When Be3EuO4 (space group #190) is calculated with PBE, the max. atomic moment is 6.72 μ_B, the μ_0M_s is 0.99 T and the E(lowest non-FM order) − E(FM) is 2 meV per magnetic atom.